crystal  symmetry  case  method  remark  result
orthorhombic BaSi2O2N2  Pbcn, No. 60  vacant silicon site (Va_Si)  r2SCAN with HSE06 band edges  -  transition level ε(+/0) measured from the VBM 1.75 eV; transition level ε(+/0) measured down from the CBM 2.69 eV; transition level ε(0/-) measured from the VBM 2.89 eV; transition level ε(0/-) measured down from the CBM 1.54 eV; transition level ε(-/4-) measured from the VBM 2.98 eV; transition level ε(-/4-) measured down from the CBM 1.46 eV
ordered Hf0.5Zr0.5O2  Pc, No. 7  gallium–lanthanum complex (Ga_Hf–La_Zr), ordered alloy phase  DFT-r2SCAN  some electrons of Ga_Hf–La_Zr(-4) may be the host's own; the host may rearrange around Ga_Hf–La_Zr(-4)  transition level ε(2-/4-) measured from the VBM 4.64 eV
bulk Janus 2H-MoSeS  -  antisite sulfur on the molybdenum sublattice (S_Mo)  r2SCAN+rVV10 with HSE06 band edges  further charges may be stable  transition level ε(0/-) measured from the VBM 0.75 eV; transition level ε(0/-) measured down from the CBM 0.61 eV; transition level ε(-/2-) measured from the VBM 1.30 eV; transition level ε(-/2-) measured down from the CBM 0.06 eV
orthorhombic SrLaAgSe2S  Cmcm, No. 63  vacant silver site (Va_Ag)  DFT-HSE06  -  transition level ε(+/-) measured from the VBM 0.58 eV; transition level ε(+/-) measured down from the CBM 1.73 eV
orthorhombic InAsS3  Cmc2_1, No. 36  germanium at the arsenic position (Ge_As)  r2SCAN+rVV10 with HSE06 band edges  -  transition level ε(+/-) measured from the VBM 0.64 eV; transition level ε(+/-) measured down from the CBM 0.85 eV
β-WO3  Pbcn, No. 60  neodymium at the tungsten position (Nd_W)  r2SCAN with HSE06 band edges  further charges may be stable; 4f levels left out  transition level ε(-/3-) measured from the VBM 1.45 eV; transition level ε(-/3-) measured down from the CBM 1.43 eV
tetragonal CuAlBr4  P-42c, No. 112  magnesium at the aluminum position (Mg_Al)  r2SCAN+rVV10 with HSE06 band edges  further charges may be stable  transition level ε(0/-) measured from the VBM 1.10 eV; transition level ε(0/-) measured down from the CBM 2.89 eV
CdTe  -  silver–vacancy complex (Ag_Cd–Va_Cd)  DFT-r2SCAN  Ag_Cd–v_Cd(-3) is lower with its parts further apart; Ag_Cd–v_Cd can rearrange into a lower defect  transition level ε(2-/3-) measured from the VBM 0.86 eV
triclinic RbZn2(HPO4)(PO4)  P-1, No. 2  oxygen interstitial (O_i)  DFT-HSE06  further charges may be stable  transition level ε(+/0) measured from the VBM 1.17 eV; transition level ε(+/0) measured down from the CBM 4.79 eV; transition level ε(0/2-) measured from the VBM 3.38 eV; transition level ε(0/2-) measured down from the CBM 2.58 eV
CdP2  I4122  Se on P's site  DFT-HSE06  -  transition level ε(+/0) measured from the VBM 1.35 eV; transition level ε(+/0) measured down from the CBM 0.02 eV
AcBi3S6  P21/m  Ac vacancy  r2SCAN+rVV10 with HSE06 band edges  further charges may be stable  transition level ε(+/-) measured from the VBM 0.72 eV; transition level ε(+/-) measured down from the CBM 1.32 eV; transition level ε(-/3-) measured from the VBM 0.80 eV; transition level ε(-/3-) measured down from the CBM 1.24 eV
triclinic Al11O15N  P1, No. 1  antisite nitrogen on the aluminum sublattice (N_Al), 1a (0.52, 0.24, 0.86)  r2SCAN with HSE06 band edges  further charges may be stable  transition level ε(2+/+) measured from the VBM 0.58 eV; transition level ε(2+/+) measured down from the CBM 5.37 eV; transition level ε(+/0) measured from the VBM 1.09 eV; transition level ε(+/0) measured down from the CBM 4.86 eV; transition level ε(0/-) measured from the VBM 3.32 eV; transition level ε(0/-) measured down from the CBM 2.63 eV
tetragonal BaMgAsF  P4/nmm, No. 129  carbon at the arsenic position (C_As)  r2SCAN with HSE06 band edges  -  transition level ε(0/-) measured from the VBM 1.19 eV; transition level ε(0/-) measured down from the CBM 1.01 eV
Zr3O3N2  Cm  O on N's site, site 2a at 0.56 0 0.36  DD-RSH-CAM  further charges may be stable  transition level ε(+/0) measured from the VBM 4.46 eV; transition level ε(+/0) measured down from the CBM 0.13 eV
Y3TaO7  C2221  Ti on Ta's site  DFT-HSE06  -  transition level ε(+/-) measured from the VBM 1.02 eV; transition level ε(+/-) measured down from the CBM 4.13 eV; transition level ε(-/2-) measured from the VBM 4.00 eV; transition level ε(-/2-) measured down from the CBM 1.14 eV
Ba3HfF10  Cmcm  K on Ba's site, site 4c at 0 0.11 0.25  DFT-HSE06  further charges may be stable  transition level ε(0/-) measured from the VBM 1.30 eV; transition level ε(0/-) measured down from the CBM 7.65 eV
monoclinic TaVO5  P2_1/c, No. 14  tantalum interstitial (Ta_i)  DD-RSH-CAM  -  transition level ε(5+/4+) measured from the VBM 2.75 eV; transition level ε(5+/4+) measured down from the CBM 2.38 eV
T2-MgAl2C2  -  carbon interstitial (C_i)  DFT-HSE06  -  transition level ε(2+/+) measured from the VBM 0.59 eV; transition level ε(2+/+) measured down from the CBM 1.91 eV; transition level ε(+/0) measured from the VBM 0.96 eV; transition level ε(+/0) measured down from the CBM 1.53 eV; transition level ε(0/-) measured from the VBM 1.46 eV; transition level ε(0/-) measured down from the CBM 1.04 eV
monoclinic InSbO4  P2_1/c, No. 14  vacant oxygen site (Va_O), 4e (0.17, 0.17, 0.37)  r2SCAN with HSE06 band edges  further charges may be stable  transition level ε(2+/+) measured from the VBM 1.97 eV; transition level ε(2+/+) measured down from the CBM 0.77 eV; transition level ε(+/0) measured from the VBM 2.00 eV; transition level ε(+/0) measured down from the CBM 0.74 eV
triclinic La3Mo4O16F  P-1, No. 2  chlorine at the oxygen position (Cl_O), crystallographic site 2i, (x, y, z) = (0.45, 0.83, 0.0)  r2SCAN with HSE06 band edges  further charges may be stable  transition level ε(+/0) measured from the VBM 3.83 eV; transition level ε(+/0) measured down from the CBM 1.26 eV
orthorhombic Cd2ZnTe2Se  Cmc2_1, No. 36  fluorine at the selenium position (F_Se)  DFT-HSE06  -  transition level ε(+/-) measured from the VBM 1.44 eV; transition level ε(+/-) measured down from the CBM 0.31 eV
monoclinic RbIn5S8  C2/m, No. 12  nitrogen at the sulfur position (N_S), crystallographic site 4i, (x, y, z) = (0.08, 0, 0.63)  r2SCAN with HSE06 band edges  -  transition level ε(3+/2+) measured from the VBM 0.47 eV; transition level ε(3+/2+) measured down from the CBM 1.86 eV; transition level ε(2+/+) measured from the VBM 0.77 eV; transition level ε(2+/+) measured down from the CBM 1.57 eV; transition level ε(+/-) measured from the VBM 1.22 eV; transition level ε(+/-) measured down from the CBM 1.11 eV
chalcopyrite CuAlSe2  I-42d  Cu on Al's site  DD-RSH-CAM  -  transition level ε(-/2-) measured from the VBM 2.04 eV; transition level ε(-/2-) measured down from the CBM 1.00 eV
melt-quenched amorphous Si2N2O  -  oxygen interstitial (O_i), site-averaged  DFT-r2SCAN  the same calculation in HSE06 failed its lab check in oxides; a learned potential made the glass  transition level ε(+/0) measured from the VBM 0.07 eV; transition level ε(0/-) measured from the VBM 1.04 eV; transition level ε(-/2-) measured from the VBM 1.09 eV; transition level ε(0/2-) measured from the VBM 1.06 eV
monoclinic Ba2Si3O8  P2_1, No. 4  chlorine at the oxygen position (Cl_O), 2a (0.5, 0.36, 0.71)  r2SCAN with HSE06 band edges  -  transition level ε(+/-) measured from the VBM 3.57 eV; transition level ε(+/-) measured down from the CBM 2.71 eV
triclinic CaMgP2O7  P-1, No. 2  magnesium interstitial (Mg_i)  r2SCAN with HSE06 band edges  further charges may be stable  transition level ε(2+/0) measured from the VBM 5.19 eV; transition level ε(2+/0) measured down from the CBM 2.03 eV
monoclinic CaV2O6  C2/m, No. 12  antisite vanadium on the calcium sublattice  DFT-HSE06  -  transition level ε(3+/2+) measured from the VBM 0.66 eV; transition level ε(3+/2+) measured down from the CBM 3.85 eV; transition level ε(2+/+) measured from the VBM 1.85 eV; transition level ε(2+/+) measured down from the CBM 2.65 eV; transition level ε(+/0) measured from the VBM 3.47 eV; transition level ε(+/0) measured down from the CBM 1.04 eV
monoclinic YScSe3  C2/m, No. 12  magnesium at the scandium position (Mg_Sc), Wyckoff 2d, x = 0, y = 0.5, z = 0.5  DFT-HSE06  -  transition level ε(0/-) measured from the VBM 0.01 eV; transition level ε(0/-) measured down from the CBM 1.43 eV
Ba5Ta4O15  P-3m1  O vacancy, site 6i at 0.16 0.84 0.39  r2SCAN with HSE06 band edges  further charges may be stable  transition level ε(2+/+) measured from the VBM 3.64 eV; transition level ε(2+/+) measured down from the CBM 0.89 eV
beta-SrAl2O4  P6_3, No. 173  chlorine at the oxygen position (Cl_O), direct coordinates 0.21 0.42 0.82, Wyckoff symbol 6c  DD-RSH-CAM  -  transition level ε(+/-) measured from the VBM 6.59 eV; transition level ε(+/-) measured down from the CBM 1.60 eV
monoclinic ordered BeSiAs1.5P0.5  C2, No. 5  vacant arsenic site (Va_As), direct coordinates 0.25 0.26 0.77, Wyckoff symbol 4c  DD-RSH-CAM  -  transition level ε(+/0) measured from the VBM 0.82 eV; transition level ε(+/0) measured down from the CBM 0.83 eV; transition level ε(0/-) measured from the VBM 1.41 eV; transition level ε(0/-) measured down from the CBM 0.24 eV
tetragonal ordered Mg0.5Hg0.5Se  P-4m2, No. 115  lanthanum at the mercury position (La_Hg)  DFT-HSE06  -  transition level ε(+/0) measured from the VBM 1.50 eV; transition level ε(+/0) measured down from the CBM 0.01 eV